DFT results

According to DFT-r2SCAN, CaMg5Bi4 (P-3m1) has a unit cell volume (10 atoms) of 289.3 Å³. At the WC level, monoclinic Ag2HfSSe2 (C2/m) shows a unit cell volume of 534.2 Å³ and a number of atoms in the cell of 24. According to DFT-r2SCAN, wurtzite ZnSe (P63mc) has a unit cell volume of 91.04 Å³ and a number of formula units Z of 2. At the DFT-r2SCAN level, zinc-blende InP shows a unit cell volume (8 atoms) of 206.1 Å³ and a volume per atom of 25.76 Å³. At the HSE06+D3 level, cinnabar-type HgSe shows a unit cell volume of 163.1 Å³ and a number of atoms in the cell of 6. At the DFT-r2SCAN level, tetragonal La2Au4Ge3Bi (P-4m2) shows a unit cell volume (10 atoms) of 226.5 Å³. At the rev-vdW-DF2 level, monoclinic WTiTe4 (Cm) shows a unit cell volume of 310.1 Å³ and a number of atoms in the cell of 12. According to DFT-HSE06, orthorhombic TiSiGe (Amm2) has a unit cell volume (12 atoms) of 179.2 Å³.